Computed values

Compound & Space group & Method & Result \\
\hline
hexagonal W3Te2Se4 & P-6m2 & r2SCAN+rVV10 & W 5d PDOS per atom integrated over occupied states 5.1; tungsten 5d band centre (filled states only, valence band top at zero) -3.08 eV; Te 5s PDOS per atom integrated over occupied states 1.8; tellurium 5s band centre (filled states only, valence band top at zero) -11.37 eV; Te 5p PDOS per atom integrated over occupied states 4.1; tellurium 5p band centre (filled states only, valence band top at zero) -3.33 eV \\
tetragonal Ni2Al & I4/mcm & BEEF-vdW & average volume per atom 12.5 Å^3/atom \\